At the r²SCAN+rVV10 level, L10 PtZn (space group P4/mmm) shows a magnetic moment of 0.00 μB per formula unit.